{"compound": "CsAg₂Cl₃", "space_group": "Cmcm", "method": "DFT (PBEsol)", "mean electron effective mass [electron masses]": 0.43}
{"compound": "LiZnN", "space_group": "F-43m", "method": "r2SCAN meta-GGA", "mean electron effective mass [electron masses]": 0.16}